DFT results

monoclinic Li$_2$PmTbTe$_4$ (P2/m) / r²SCAN+rVV10 / E$_{form}$: -1.53 eV per atom
monoclinic Cu$_2$HgSiTe$_3$Se (Cm) / GW (G₀W₀@HSE06) / quasiparticle weight at the valence band maximum: 0.76 / Z factor at the conduction band edge: 0.79
ZrAs2O5 (C2/c) / r²SCAN / theoretical electronic band gap: 3.59 eV
hexagonal Y$_3$CuGeS$_7$ (P6$_3$), copper-site magnesium / HSE / E(1−/1+) - E$_{VBM}$: 2.50 eV / E$_{CBM}$ - E(1−/1+): 0.36 eV
monoclinic Rh$_3$Cu$_6$InSn$_2$ (C2/m) / HISS / N(E) within ~0.4 eV of E$_F$: 0.317 states/eV per atom
Sr2MnTaO6 (Fm-3m) / r²SCAN / E$_{form}$: -3.06 eV per atom
triclinic PuC$_{10}$O$_2$N$_2$H$_{10}$Cl$_4$ (P$\bar{1}$) / r²SCAN+rVV10 / distance between the nearest nitrogen and hydrogen atoms: 1.02 angstrom / distance between the nearest hydrogen and carbon atoms: 1.08 angstrom / nearest-neighbour C–C distance: 1.38 angstrom / distance between the nearest plutonium and oxygen atoms: 1.74 angstrom / distance between the nearest hydrogen and chlorine atoms: 2.43 angstrom
trigonal AcMo(PO$_4$)$_2$ (P$\bar{3}$) / HSE / magnitude of the largest Mo magnetic moment within atomic spheres: 1.76 μB